formula  symmetry  method  result
tetragonal InIrO$_6$Ti  P4$_2$nm, No. 102  r²SCAN  mean Bader basin volume (In) 11.3 Å³; mean Bader basin volume (Ti) 7.0 Å³; mean Bader basin volume (Ir) 11.3 Å³; mean Bader basin volume (O) 12.1 Å³
rhombohedral GeP$_3$Te$_3$Y$_8$  R-3m, No. 166  r2SCAN+rVV10  mean Bader basin volume (Y) 19.0 Å³; mean Bader basin volume (Ge) 33.9 Å³; mean Bader basin volume (P) 32.4 Å³; mean Bader basin volume (Te) 40.6 Å³
cubic MnSeTe  F-43m, No. 216  r²SCAN  mean Bader basin volume (Mn) 11.2 Å³; mean Bader basin volume (Te) 33.6 Å³; mean Bader basin volume (Se) 29.4 Å³
triclinic C$_{10}$H$_8$BrNO$_2$  P-1, No. 2  r2SCAN+rVV10  mean Bader basin volume (C) 9.7 Å³; mean Bader basin volume (H) 5.6 Å³; mean Bader basin volume (O) 17.7 Å³; mean Bader basin volume (N) 13.5 Å³; mean Bader basin volume (Br) 35.8 Å³
monoclinic Fr$_2$PbTl$_3$  C2/c, No. 15  r²SCAN  mean Bader basin volume (Fr) 50.4 Å³; mean Bader basin volume (Tl) 43.1 Å³; mean Bader basin volume (Pb) 44.7 Å³
monoclinic Ge$_4$NiPt$_3$  Pm, No. 6  r²SCAN  mean Bader basin volume (Ni) 12.0 Å³; mean Bader basin volume (Pt) 19.1 Å³; mean Bader basin volume (Ge) 14.0 Å³
cubic CuIn$_{12}$La$_4$  Im-3m, No. 229  r²SCAN  mean Bader basin volume (La) 24.3 Å³; mean Bader basin volume (Cu) 17.7 Å³; mean Bader basin volume (In) 27.2 Å³
monoclinic C$_{18}$H$_{22}$I$_2$N$_2$O$_7$  C2, No. 5  r2SCAN+rVV10  mean Bader basin volume (C) 9.4 Å³; mean Bader basin volume (H) 4.6 Å³; mean Bader basin volume (O) 17.0 Å³; mean Bader basin volume (N) 12.3 Å³; mean Bader basin volume (I) 45.7 Å³
Ca3Au4Zn7  C2/m  r²SCAN  mean Bader basin volume (Ca) 13.6 Å³; mean Bader basin volume (Au) 27.4 Å³; mean Bader basin volume (Zn) 16.3 Å³
tetragonal Al$_2$FeRh  P4/mmm, No. 123  r²SCAN  mean Bader basin volume (Fe) 16.9 Å³; mean Bader basin volume (Rh) 22.7 Å³; mean Bader basin volume (Al) 6.0 Å³
orthorhombic CdCeRbSe$_3$  Cmcm, No. 63  r2SCAN+rVV10  mean Bader basin volume (Rb) 29.0 Å³; mean Bader basin volume (Ce) 21.2 Å³; mean Bader basin volume (Cd) 20.5 Å³; mean Bader basin volume (Se) 38.7 Å³
rhombohedral Co$_2$Se$_3$Sn$_3$  R-3, No. 148  r²SCAN  mean Bader basin volume (Co) 12.9 Å³; mean Bader basin volume (Sn) 21.9 Å³; mean Bader basin volume (Se) 24.7 Å³